DFT results

Formula  Space group  Case  Theory  Remark  Result
scandium aluminum oxide (ScAlO<sub>3</sub>)  R-3, #148  free holes  HSE06 with spin–orbit coupling  -  (S²σ/τ)_max at T = 300 K 32 ×10¹⁰ W/(m K² s); (S²σ/τ)_max at T = 600 K 42 ×10¹⁰ W/(m K² s); (S²σ/τ)_max at T = 900 K 45 ×10¹⁰ W/(m K² s)
Rb2CaSe2  Ibam  -  r2SCAN+rVV10  -  CBM effective mass 0.34 m_0
Zn<sub>2</sub>GeSe<sub>4</sub>  I-4, #82  -  r2SCAN  -  electron Fröhlich coupling constant 0.381; electron polaron binding energy 10 meV; polaronic electron mass 0.18 m_0; Fröhlich electron-phonon coupling parameter for holes 0.727; E<sub>bind</sub> of the hole polaron 20 meV; polaron-renormalised hole mass 0.61 m_0
cubic AlP (110)/tetragonal CuAlS<sub>2</sub> (110) heterostructure, lattice match 2  -  -  HSE06  not checked against measurements  ΔE<sub>v</sub> (film relative to the substrate) 0.26 eV; ΔE<sub>c</sub> (film relative to the substrate) -0.61 eV
cubic LiCl (100) deposited on rhombohedral RhF<sub>3</sub> (01-12)  -  -  r2SCAN+rVV10  -  W<sub>sep</sub> 1.16 J m-2; d<sub>min</sub> (film–substrate) 1.93 angstrom; interface dipole Δ -0.971 eV
silver fluoride (Ag<sub>2</sub>F<sub>3</sub>)  C2/c, #15  -  r2SCAN  -  Ag–F nearest-neighbor distance 2.09 angstrom
intermetallic Cu<sub>2</sub>AuSn  Ama2, #40  -  r2SCAN  -  first-neighbor distance r(Cu–Cu) 2.55 angstrom; Cu–Sn nearest-neighbor distance 2.67 angstrom; Cu–Au nearest-neighbor distance 2.69 angstrom
Ca<sub>2</sub>Mg<sub>2</sub>AsSe<sub>2</sub>Cl  Imm2, #44  -  LDA  -  volume 22.7 Å³/atom
magnesium tungsten oxide (MgWO<sub>4</sub>)  C2/m, #12  -  r2SCANh  -  electronic contribution to the dielectric constant 3.29; min ω<sub>opt</sub>(Γ) 64 cm-1; highest phonon frequency at Γ with the non-analytical term correction 1066 cm-1
rubidium potassium zinc hydride (RbKZnH<sub>4</sub>)  Cmcm, #63  -  r2SCAN  -  main component V<sub>zz</sub> of the EFG tensor at Rb -0.98 ×10²¹ V/m²; η of the EFG at Rb 0.17; unsigned quadrupole coupling constant (QCC) of Rb 3.16 MHz; highest nuclear quadrupole resonance frequency of rubidium 1.59 MHz; main component V<sub>zz</sub> of the EFG tensor at K -0.96 ×10²¹ V/m²; η of the EFG at K 0.28
intermetallic V<sub>5</sub>W<sub>11</sub>  P4/mmm, #123  -  r2SCAN  -  Fermi-level DOS including spin-orbit effects 0.41 per eV per atom; cohesive energy E<sub>c</sub> including the spin-orbit interaction 6.75 eV atom⁻¹
Ba2AlSb2  Ibam  -  r2SCAN+rVV10  -  second-order elastic constant C<sub>44</sub> 9.9 GPa; second-order elastic constant C<sub>55</sub> 13.0 GPa; second-order elastic constant C<sub>66</sub> 11.3 GPa